Calculated properties

We ran PBEsol+DMFT on MgCo4Ge6 [I-42m, no. 121] and found that its coefficient of the T-linear term in the electronic heat capacity is 10.56 mJ/(mol K²). When Ti2FeIr [Fm-3m, no. 225] is calculated with PBEsol+DMFT, the coefficient of the T-linear term in the electronic heat capacity is 22.508 mJ/(mol K²).